First-principles data

Task: estimate the r2SCAN meta-GGA result for tetragonal Bi<sub>7</sub>MnGa<sub>16</sub>S<sub>32</sub> (I4, no. 79).
Answer: volume of the unit cell 2751 Å³, number of formula units Z 2 and volume per atom 24.56 Å³

Q: What does HSE06 hybrid DFT give for CuAgAs2O4 (P1)?
A: The volume of the unit cell (Z = 1) is 134.9 Å³.

Q: What does rev-vdW-DF2 give for monoclinic Na<sub>5</sub>H<sub>3</sub>O (Cm, no. 8)?
A: The volume of the unit cell is 304.2 Å³, the number of atoms in the cell is 18 and the volume per atom is 16.90 Å³.

Task: estimate the r2SCAN meta-GGA result for orthorhombic HoFe6Ga6 (Immm, No. 71).
Answer: volume of the unit cell 367.6 Å³ and number of atoms in the cell 26

Q: What does MACE-MPA-0 (machine-learned potential) give for orthorhombic Ni<sub>2</sub>PtPd (Pmmm, no. 47)?
A: The volume of the unit cell (4 atoms) is 53.22 Å³ and the volume per atom is 13.31 Å³.

Task: estimate the r2SCAN meta-GGA result for monoclinic Rb<sub>2</sub>KTmF<sub>6</sub> (C2/m, no. 12).
Answer: volume of the unit cell (20 atoms) 386.6 Å³

Task: estimate the HSE06 hybrid DFT result for tetragonal SrPd<sub>2</sub>SiP (I4mm, no. 107).
Answer: volume of the unit cell (Z = 2) 178.7 Å³ and volume per atom 17.87 Å³

Q: What does PBE+D3(BJ) give for Al8Te2Se3S3 (P3m1)?
A: The volume of the unit cell is 396.0 Å³ and the number of formula units Z is 1.

Task: estimate the PBE+D3(BJ) result for orthorhombic GeSiP<sub>2</sub>Cl<sub>2</sub> (Pmm2, no. 25).
Answer: volume of the unit cell 141.7 Å³, number of atoms in the cell 6 and volume per atom 23.62 Å³

Task: estimate the r2SCAN meta-GGA result for ScPtGaGe (Cmc21).
Answer: volume of the unit cell 270.6 Å³ and number of atoms in the cell 16

Q: What does optB88-vdW give for orthorhombic K<sub>4</sub>BiSbO<sub>5</sub> (Amm2, no. 38)?
A: The volume of the unit cell (22 atoms) is 483.6 Å³.

Q: What does HSE12s give for monoclinic GaAl<sub>3</sub>As<sub>2</sub>PSb (Cm, no. 8)?
A: The volume of the unit cell is 377.3 Å³, the number of formula units Z is 2 and the volume per atom is 23.58 Å³.

Task: estimate the HSE06 hybrid DFT result for tetragonal Hf<sub>2</sub>NiGa (P4/mmm, no. 123).
Answer: volume of the unit cell (4 atoms) 68.11 Å³ and volume per atom 17.03 Å³

Q: What does r²SCAN+rVV10 give for orthorhombic LuScNi<sub>2</sub>Ga<sub>4</sub> (Amm2, no. 38)?
A: The volume of the unit cell is 249.4 Å³ and the number of atoms in the cell is 16.

Task: estimate the r2SCAN meta-GGA result for tetragonal Au<sub>3</sub>SnSb<sub>2</sub> (I4/mmm, no. 139).
Answer: volume of the unit cell (12 atoms) 279.3 Å³

Task: estimate the PET-OMAD-S (machine-learned potential) result for tetragonal Cd<sub>5</sub>S<sub>3</sub>Se<sub>2</sub> (I-4m2, no. 119).
Answer: volume of the unit cell 520.9 Å³ and number of formula units Z 2

Task: estimate the DFT-LDA result for orthorhombic V<sub>4</sub>RuPt<sub>7</sub> (Cmm2, no. 35).
Answer: volume of the unit cell (Z = 2) 331.0 Å³

Q: What does DFT (PBEsol) give for tetragonal Ta<sub>5</sub>Ru (P4/mmm, no. 123)?
A: The volume of the unit cell (Z = 1) is 101.1 Å³.

Task: estimate the r²SCAN+D3(BJ) result for monoclinic HfZrSeTe<sub>3</sub> (Cm, no. 8).
Answer: volume of the unit cell (12 atoms) 356.2 Å³

Task: estimate the r²SCAN+rVV10 result for HgNb2S4 (R-3m).
Answer: volume of the unit cell (hexagonal axes, 21 atoms) 434.5 Å³

Q: What does HSE06 hybrid DFT give for hexagonal LaNiAs (P6<sub>3</sub>/mmc, no. 194)?
A: The volume of the unit cell (6 atoms) is 122.1 Å³ and the volume per atom is 20.34 Å³.

Q: What does r²SCAN+D3(BJ) give for rhombohedral YAl<sub>3</sub>O<sub>6</sub> (R3, no. 146)?
A: The volume of the unit cell (hexagonal axes) is 285.2 Å³ and the number of atoms in the cell is 30.

Task: estimate the r2SCAN meta-GGA result for CsAlCl4 (Pnma).
Answer: volume of the unit cell (24 atoms) 786.7 Å³ and volume per atom 32.78 Å³

Task: estimate the r2SCAN meta-GGA result for rhombohedral ZnIn<sub>4</sub>Sb<sub>4</sub>S (R3m, no. 160).
Answer: volume of the unit cell (hexagonal axes) 972.2 Å³ and number of atoms in the cell 30